Simulation summary

crystal, space group, functional, result
WCoCuAl, P4mm, DFT-PBEsol, unit-cell volume 50.19 Å³; number of atoms in the cell 4
triclinic NbPO5, P1, DFT-r2SCAN, unit cell volume (Z = 8) 798.0 Å³
hexagonal AuBeAs, P63mc, BEEF-vdW, cell volume (6 atoms) 106.9 Å³; volume per atom 17.82 Å³
trigonal Mg7Ag2, P-3m1, DFT-r2SCAN, cell volume (9 atoms) 181.8 Å³
HfTi2IrAu2Al3, Amm2, DFT-r2SCAN, unit cell volume (Z = 2) 304.0 Å³; volume per atom 16.89 Å³
NaLiSe, P4/nmm, DFT (LDA), conventional cell volume (6 atoms) 124.4 Å³; volume per atom 20.73 Å³
cubic ZrSi, Fm-3m, DFT-PBE, unit cell volume (8 atoms) 157.1 Å³
Zn2SSe, R3m, optB88-vdW, volume of the conventional unit cell (hexagonal axes) 265.6 Å³; number of formula units Z 3
TaTi4C5, R-3m, PET-MAD-S 1.6 (machine-learned potential), "cell volume (hexagonal axes, Z = 3) 312.4 Å³"
monoclinic SnPbSi3CGe4, Cm, PET-OMat-S (machine-learned potential), unit-cell volume 442.2 Å³; number of formula units Z 2
orthorhombic Co2N, Pnnm, DFT-PBEsol, unit cell volume (6 atoms) 52.80 Å³
tetragonal BaSrO2, P4/mmm, DFT-PBEsol, unit cell volume (4 atoms) 75.53 Å³; volume per atom 18.88 Å³
L12 MnPt3, Pm-3m, DFT-PBEsol, cell volume V (Z = 1) 58.03 Å³
tetragonal UAsSe, I4/mmm, DFT-r2SCAN, conventional cell volume 277.1 Å³; number of atoms in the cell 12
TiPtS4, C2/m, rVV10, volume of the unit cell (12 atoms) 237.2 Å³
rhombohedral SbScSeTe2, R3m, DFT (LDA), volume of the unit cell (hexagonal axes) 411.0 Å³; number of formula units Z 3; volume per atom 27.40 Å³
tetragonal InBi3Te4, I4/mmm, DFT-r2SCAN, unit-cell volume (Z = 2) 534.3 Å³
CoIr2, P-3m1, PET-OMat-S (machine-learned potential), unit cell volume 40.38 Å³; number of formula units Z 1; volume per atom 13.46 Å³
trigonal CrV2MoN4, P3m1, DFT-r2SCAN, volume of the conventional unit cell (Z = 1) 69.95 Å³; volume per atom 8.743 Å³
monoclinic MoReNi4, C2/m, DFT-PBE, volume of the conventional unit cell 146.5 Å³; number of atoms in the cell 12; volume per atom 12.21 Å³
rhombohedral CsO3Cl, R3m, MACE-MPA-0 (machine-learned potential), conventional cell volume (hexagonal axes) 325.9 Å³; number of atoms in the cell 15
orthorhombic MnFe3Pt2Pd2, Pmmm, DFT-PBEsol, unit-cell volume (8 atoms) 108.0 Å³
SrCoZnGa2, P4/mmm, MACE-MPA-0 (machine-learned potential), cell volume 100.7 Å³; number of atoms in the cell 5
hexagonal SrAuBi, P63/mmc, vdW-DF3-opt2, unit cell volume 176.4 Å³; number of formula units Z 2